Computed values

| Crystal | Space group | System | Theory | Remark | Result | experimental value |
|---|---|---|---|---|---|---|
| Pu(SeO3)2 | P21/c | - | r2SCAN+U | - | average volume per atom 14.7 Å³/atom | - |
| zinc-blende ZnTe(110)/cubic CdSe(110) interface | - | - | r2SCAN+rVV10 with HSE06 band edges | - | valence band offset of ZnTe with respect to CdSe 0.82 eV; conduction band offset of ZnTe with respect to CdSe 1.47 eV | the interface of ZnTe with CdSe: valence band offset = 0.7 eV (ZnTe's edge is the higher, derived from conduction offset and gaps), conduction band offset = 1.35 eV (ZnTe's edge is the higher, film) |
| α-SnO | P4/nmm | In on Sn's site next to Na on Sn's site | hybrid DFT (HSE06) | - | total magnetic moment in charge state 0 0 μB; total magnetic moment in charge state -2 0 μB | - |
| L21-Ni2TiAl | - | - | DFT (r2SCAN) | - | real part of the dielectric constant at a wavelength of 633 nm 9.8; imaginary part of the dielectric constant at a wavelength of 633 nm 15 | - |
| Ti6Al2Ge | P-62m | - | DFT (r2SCAN) | - | n(Ti 3d) per atom summed over filled states 2.9; centroid of the occupied Ti 3d PDOS (E_F = 0) -1.32 eV; n(Al 3p) per atom summed over filled states 2.6; centroid of the occupied Al 3p PDOS (E_F = 0) -2.28 eV; n(Ge 4s) per atom summed over filled states 1.4; centroid of the occupied Ge 4s PDOS (E_F = 0) -9.24 eV | - |
| Cd5Be3S7Te | Cm | -2% uniaxial strain along [010] | hybrid DFT (HSE06) | - | calculated energy gap 2.23 eV | - |
| Sc3Zr5N8 | R-3m | - | DFT (r2SCAN) | - | plasma frequency ω_p 6.37 eV; root mean square (RMS) electron velocity on the Fermi surface 8.28 ×10⁵ m/s; resistivity–mean free path product (ρλ) 10.5 ×10⁻¹⁶ Ω m²; min. plasma freq. 6.10 eV; highest plasma frequency ω_p in any direction 6.49 eV; ρ_0λ along the best axis 10.1 ×10⁻¹⁶ Ω m² | - |
| Ag2Mg5Cd3I18 | P321 | - | r2SCAN+rVV10 | - | E_form -0.91 eV per atom | - |
| TiV2 | - | (110) thin film, about 9 Å thick, with Sc for the outermost Ti | PBEsol+DMFT | - | largest long-lived d-shell local moment in the paramagnetic state 0.537 μB; largest instantaneous d-shell magnetic moment 2.035 μB; quasiparticle mass renormalization 1.358 | - |
| Zn2Cr5(PO4)6 | P-1 | - | r2SCAN+U | - | E_form -2.40 eV per atom | - |
| silyl bromide | Cmc21 | at 4 GPa | MACE-MPA-0+D3(BJ) (machine-learned potential) | without LO-TO splitting | ω_max(Γ) 2219 cm^-1 | - |
| LiAl2Br8 | C2/m | - | r2SCAN+rVV10 | - | electric field gradient V_zz at Li 0.09 ×10²¹ V/m²; η of the EFG at Li 0.16; size of the Li NMR quadrupolar coupling C_Q 0.085 MHz; frequency of the uppermost Li NQR line 0.043 MHz; electric field gradient V_zz at Al 0.49 ×10²¹ V/m²; η of the EFG at Al 0.84 | - |
| C13H13F3N2O2 | P-1 | - | r2SCAN+rVV10 shifted to the HSE06 gap | - | threshold energy for direct absorption of 1 per micrometer 4.12 eV; calculated absorption onset energy minus bandgap 0.02 eV; threshold energy for direct absorption of 10 per micrometer 4.12 eV; α_direct at λ = 589 nm 0.00 per μm; photovoltaic efficiency limit of a 0.5 μm film from direct optical transitions 0.0 % | - |
| CrPd6Al | Cmmm | - | DFT (r2SCAN) | - | E_form -0.38 eV per atom | - |
| tetragonal PrSF(001)/PbFCl-type BaHBr(001) interface | - | - | r2SCAN+rVV10 with HSE06 band edges | 4f levels left out | valence band offset of PrSF with respect to BaHBr -0.33 eV; conduction band offset of PrSF with respect to BaHBr -2.34 eV | - |
| YScH2Cl4 | P-6m2 | - | hybrid DFT (HSE06) | - | calculated energy gap 4.23 eV | - |
| Ba6OSe3S2 | C2/m | - | r2SCAN+rVV10 | - | m_e*[010] 0.36 m0; c-axis electron effective mass 0.37 m0; effective electron mass along a* 0.82 m0 | - |
| Zr5InPb3 | P63/mcm | - | DFT (r2SCAN) | - | real part of the dielectric constant at a wavelength of 633 nm 3.0; imaginary part of the dielectric constant at a wavelength of 633 nm 20 | - |
| La3Fe2C6 | P21/m | - | DFT (r2SCAN) | - | E_form -0.22 eV per atom | - |
| Rb2CdP2Se6 | P21/c | - | r2SCAN+rVV10 | - | electric field gradient V_zz at Rb -2.36 ×10²¹ V/m²; η of the EFG at Rb 0.92; size of the Rb NMR quadrupolar coupling C_Q 7.63 MHz; frequency of the uppermost Rb NQR line 4.32 MHz; electric field gradient V_zz at Cd 6.38 ×10²¹ V/m²; η of the EFG at Cd 0.37 | - |
| Mo3SeTe3 | R-3 | chemically disordered alloy | DFT (r2SCAN) | - | average volume per atom 25.4 Å³/atom | - |
| Rb2KTlF6 | P21/c | - | DFT (r2SCAN) | - | n(Rb 4p) per atom summed over filled states 6.0; occupied Rb 4p band centre relative to the VBM -7.07 eV; n(K 3p) per atom summed over filled states 6.0; occupied K 3p band centre relative to the VBM -9.39 eV; n(Tl 6s) per atom summed over filled states 0.6; occupied Tl 6s band centre relative to the VBM -4.08 eV | - |
| Er2(C2O4)(HPO3)2·4H2O | P-1 | - | DFT (r2SCAN) | - | ion-clamped dielectric constant 2.61; lattice contribution to the static dielectric constant 3.49; refractive index n 1.61; n_max − n_min 0.087; normal-incidence reflectance below the band gap 0.055; clamped-ion polarisability 25.3 Å³ per formula unit | - |
| graphite/single-layer WSSe (Se side down) | - | - | r2SCAN+rVV10 | - | unrelaxed separation energy per unit area 0.329 J m⁻²; interlayer distance 3.591 Å; work function Φ of the contact 4.294 eV; vacuum level (VL) shift due to the added sheet 0.903 eV | - |
| AuGe2S2 | C2/m | - | r2SCAN+rVV10 | - | CIELAB lightness 67; a* value -1; CIELAB b* (+ yellow, − blue) 0.00; chroma (C*_ab) 1 | - |
| CaCu | R-3m | - | r2SCAN+rVV10 | - | n(Cu 3d) per atom summed over filled states 9.9; centroid of the occupied Cu 3d PDOS (E_F = 0) -3.20 eV | - |
| PtAgRu6 | P2/m | - | MACE-MPA-0 (machine-learned potential) | without LO-TO splitting | ω_max(Γ) 217 cm^-1 | - |
| SrCaMg4N4 | C2/m | - | hybrid DFT (HSE06) | - | calculated direct gap E_g^dir 3.06 eV; calculated SOC-corrected band gap 3.05 eV; mass per unit volume 3.41 g/cc; energy relative to the most stable decomposition products 10 meV atom⁻¹ | - |
| SrAg2AlS4 | I222 | - | DFT (r2SCAN) | - | plasma frequency ω_p 2.08 eV; root mean square (RMS) electron velocity on the Fermi surface 3.09 ×10⁵ m/s; resistivity–mean free path product (ρλ) 39.7 ×10⁻¹⁶ Ω m²; min. plasma freq. 1.88 eV; highest plasma frequency ω_p in any direction 2.34 eV; ρ_0λ along the best axis 32.0 ×10⁻¹⁶ Ω m² | - |
| Cs3RbF | P21/c | - | r2SCAN+rVV10 | - | electric field gradient V_zz at Rb -0.20 ×10²¹ V/m²; η of the EFG at Rb 0.99; size of the Rb NMR quadrupolar coupling C_Q 0.633 MHz; frequency of the uppermost Rb NQR line 0.364 MHz; electric field gradient V_zz at F -0.19 ×10²¹ V/m²; η of the EFG at F 0.88 | - |
| B3NAs2 | P3m1 | - | DFT (r2SCAN) | - | calculated energy gap 0.00 eV | - |
| CaHOF | R3m | +1.6% biaxial strain in the (0001) plane, other dimensions held | DFT (PBEsol) | - | ε(0) 5.9 | - |